First-principles data

BaAuGaSn₂ (No. 107) / HISS / unit cell volume (10 atoms) 259.2 Å³
MgZnSi (No. 189) / PET-OMAD-S (machine-learned potential) / unit cell volume (9 atoms) 148.3 Å³
Sr₂LaN₂Cl (No. 164) / DFT-r2SCAN / unit cell volume 128.3 Å³ / number of atoms in the cell 6
Nowotny phase Mo₅Si₃C / DFT-r2SCAN / unit cell volume 238.7 Å³ / number of formula units Z 2
LaLuO₂Te (No. 129) / r2SCAN+rVV10 / unit cell volume 199.5 Å³ / number of formula units Z 2
TaAg₆Pt₂ (No. 71) / PET-OMAD-S (machine-learned potential) / unit cell volume 293.7 Å³ / number of formula units Z 2 / volume per atom 16.32 Å³
KNbSe2 (P63/mmc) / MACE-MPA-0 (machine-learned potential) / unit cell volume 184.3 Å³ / number of formula units Z 2
TaIr₃Pd₂ (No. 164) / DFT-r2SCAN / unit cell volume 534.2 Å³ / number of formula units Z 6
WMoC (No. 29) / DFT-r2SCAN / unit cell volume (Z = 4) 149.0 Å³
TaNb₃Se₃S₃ (No. 6) / DFT-r2SCAN / unit cell volume 194.1 Å³ / number of formula units Z 1 / volume per atom 19.41 Å³
Y₂Pd₃Pt₃ (No. 47) / DFT-r2SCAN / unit cell volume 137.4 Å³ / number of formula units Z 1
Cs₂CdSnTe₄ (No. 121) / DFT-r2SCAN / unit cell volume (16 atoms) 650.0 Å³ / volume per atom 40.62 Å³
LiCuS (No. 63) / PET-MAD-S 1.6 (machine-learned potential) / unit cell volume 176.0 Å³ / number of formula units Z 4
Ti2Nb2Ru (R-3m) / DFT-HSE06 / unit cell volume (hexagonal axes, Z = 3) 245.0 Å³ / volume per atom 16.33 Å³
Ti7O9 (P-6) / DFT-PBE / unit cell volume 152.5 Å³ / number of atoms in the cell 16
NaAlSiO4 (I-4) / SCAN+rVV10 / unit cell volume 182.7 Å³ / number of atoms in the cell 14 / volume per atom 13.05 Å³